DFT results

Within PET-OMAD-S (machine-learned potential), magnesium monoxide is found to have a bulk modulus of 163 GPa. In experiments on it, the bulk modulus is 163 GPa (300 K, adiabatic).
Pb₄Ba₅Ra₃ (space group Pm) was studied in r2SCAN+rVV10, where its bulk modulus equals 21 GPa.